DFT results

compound	symmetry	case	functional	remark	result
BaTeS₃	Pnma, No. 62	(011) slab	r2SCAN+rVV10	-	VBM depth below vacuum 5.05 eV
Bi2Mo3O12	P21/c	Sn on Bi's site, site 4e at 0.09 0.13 0.42	HSE06	-	(+/−) charge transition level above the VBM 2.14 eV; (+/−) charge transition level below the CBM 1.54 eV
BeLi₂Cl₄	I-42m, No. 121	-	r2SCAN	-	computed direct band gap 7.050 eV
Nb3Br8	R-3m	-	r2SCAN+rVV10	-	main component Vzz of the EFG tensor at Nb 2.79 ×10²¹ V/m²; ηQ(Nb) 0.95; Nb quadrupolar coupling magnitude 21.6 MHz; highest pure quadrupole resonance frequency of niobium 3.32 MHz
CaNiAg	Imma	-	MACE-MPA-0 (machine-learned potential)	-	lowest optical phonon frequency at Γ (imaginary shown as negative) 67.58 cm-1
IrSi₂	Fm-3m, No. 225	-	r2SCAN	-	intensity reflection coefficient at 450 nm 29 %; intensity reflection coefficient at 550 nm 58 %; intensity reflection coefficient at 633 nm 72 %; intensity reflection coefficient at 650 nm 73 %
Mn₂HfO₆	Pbcn, No. 60	-	r2SCAN+U	-	computed band-gap energy 1.92 eV
cubic perovskite CaTiO₃	-	positive charge carriers (holes)	HSE06+SOC	-	peak thermoelectric power factor per relaxation time at 300 K 31 ×10¹⁰ W/(m K² s); peak thermoelectric power factor per relaxation time at 600 K 68 ×10¹⁰ W/(m K² s); peak thermoelectric power factor per relaxation time at 900 K 94 ×10¹⁰ W/(m K² s)
ScIrCoGe	F-43m, No. 216	at 20 GPa	HSE06	-	N(E) within ~0.2 eV of EF 0.214 states/eV per atom; spin polarization around the Fermi energy 84.56 %; maximum atom-resolved spin moment 1.451 Bohr magnetons
Ca₂YPd₂	P4/mbm, No. 127	-	r2SCAN	-	Ca 3d partial density of states at the Fermi level per eV per Ca atom 0.38; Y 4d partial density of states at the Fermi level per eV per Y atom 1.13; Pd 4d partial density of states at the Fermi level per eV per Pd atom 0.13
Li₅Ag₃	Cmmm, No. 65	-	PET-OMat-S (machine-learned potential)	doubtful: it relaxed to a cell whose proportions differ from the given one's by over 8%	lowest optical phonon frequency at Γ (imaginary shown as negative) 41.95 cm-1
Ac₃O₄I	P4/mmm, No. 123	at 600 K	r2SCAN	-	median mean free path of heat carriers 5.2 nm; median vg of heat-carrying phonons 1.8 km s⁻¹; median phonon lifetime (heat-carrying modes) 3.2 ps
PbBi₂HfO₆	R3, No. 146	on the lattice of CaBi2HfO6	r2SCAN	-	mean nearest-neighbour (NN) spacing 2.155 angstrom; ⟨d⟩ from the Pb site to its 6 NNs 2.501 angstrom
Y₃PdSn₂	Pnma, No. 62	-	r2SCAN	-	volume per atom 26.4 A^3/atom
GeSb₄Te₆S	P-3m1, No. 164	-	r2SCAN and r2SCAN+rVV10	-	εs 339.0
Sc₄Nb₂N₃S₃	C2/c, No. 15	-	r2SCAN	-	density of states at the Fermi energy 0.31 per eV per atom
TaIrGe	F-43m, No. 216	-	r2SCAN	-	electronic part of the relative permittivity (εel) 16.5; lattice contribution to the permittivity ε_latt 7.52; optical refractive index 4.06; optical anisotropy Δn 0.000; sub-bandgap reflectance 0.366; electronic polarizability 10.7 Å³ per formula unit
InSn₂Br₅	I4/mcm, No. 140	-	r2SCAN+rVV10 shifted to the HSE06 gap	-	direct absorption onset at α = 1 μm⁻¹ 3.08 eV; computed absorption onset relative to the band gap 0.27 eV; direct absorption onset at α = 10 μm⁻¹ 3.19 eV; absorption coefficient at 589 nm from direct transitions 0.00 per μm; ideal solar cell efficiency for a 0.5 μm thick absorber with direct absorption only 3.4 %
Sc8Ge3SbTe4	R-3m	-	r2SCAN	-	interband contribution to ε2 at 0.5 eV 0.55; interband contribution to ε2 at 0.75 eV 2.2; interband contribution to ε2 at 1 eV 9.0; interband contribution to ε2 at 1.25 eV 14; interband contribution to ε2 at 1.5 eV 17; interband contribution to ε2 at 2 eV 14
ordered Ba₁.₅Sr₁.₅Ge₂	Amm2, No. 38	-	r2SCAN	-	magnetization M 0.00 μB per atom
Mg₂HgCdSe₄	I-42m, No. 121	small electron polaron	r2SCAN+rVV10	no self-trapped carrier was found	trapping energy E_trap 0.00 eV
NbRhS4	Pmn21	-	r2SCAN+rVV10 shifted to the HSE06 gap	-	computed absorption onset relative to the band gap 0.06 eV; direct absorption onset at α = 10 μm⁻¹ 0.95 eV; absorption coefficient at 589 nm from direct transitions 6.9 per μm; ideal solar cell efficiency for a 0.5 μm thick absorber with direct absorption only 26.4 %
BaAgTe₂S₄	I-42m, No. 121	-	r2SCAN+rVV10	-	n(Te 5p) per atom summed over filled states 3.5; n(S 3p) per atom summed over filled states 4.8; S 3p-band center vs. EF (occupied states) -2.94 eV
MgHg2Se3	Imm2	Nd on Hg's site	r2SCAN+rVV10 with HSE06 band edges	4f levels left out	(+/0) charge transition level above the VBM 0.96 eV; donor ionization energy (+/0) 0.01 eV